DFT results

| Crystal | Symmetry | Functional | Total magnetic moment [μB/formula unit] |
|---|---|---|---|
| monoclinic Cr2F6Zn | P21/c | DFT (r2SCAN) | 0.00 |
| tetragonal AlBr4Cu | P-42c | DFT (r2SCAN) | 0.00 |